r²SCAN run on Pa₂NiIn₄Te₂ (I4/mmm) finished: volume of the unit cell = 459.4 Å³, number of atoms in the cell = 18
GGA-PBEsol run on CoAu5Al2Bi2 (P3m1) finished: cell volume = 203.8 Å³, number of atoms in the cell = 10
r²SCAN run on Ru₂Cu₄Si (Cm) finished: unit-cell volume (Z = 20) = 1698 Å³
GGA-PBEsol run on Rb₂PtCl₄ (P4/mmm) finished: cell volume = 220.4 Å³, number of formula units Z = 1
r²SCAN run on YTiO₃Br (C2/m) finished: unit cell volume = 378.0 Å³, number of atoms in the cell = 24
PET-OMAD-S (machine-learned potential) run on NbIr (P2₁/m) finished: unit cell volume (Z = 2) = 62.89 Å³, volume per atom = 15.72 Å³
BEEF-vdW run on Zn₅S₃SeTe (R3m) finished: cell volume (hexagonal axes) = 690.4 Å³, number of atoms in the cell = 30
r²SCAN run on Rb₆BaPb₈O₁₂ (R3) finished: unit-cell volume (hexagonal axes, Z = 3) = 2009 Å³
GGA-PBE run on Cu₄SbAs (P4mm) finished: cell volume = 94.07 Å³, number of formula units Z = 1
GGA-PBEsol run on Ba₃SrCu₄Sb₄ (C2/m) finished: unit-cell volume = 655.8 Å³, number of formula units Z = 2, volume per atom = 27.32 Å³
r²SCAN run on Mg2AuAg (I-4m2) finished: cell volume V = 140.9 Å³, number of formula units Z = 2
GGA-PBEsol run on PbGe11 (C222) finished: cell volume = 581.5 Å³, number of atoms in the cell = 24, volume per atom = 24.23 Å³